triclinic AmB<sub>2</sub>O<sub>4</sub>Cl (P-1); DFT-r2SCAN; energy above hull 16 meV/atom; cohesive energy 6.14 eV/atom; density 5.84 g/cm³; formation energy with spin-orbit coupling -2.743 eV/atom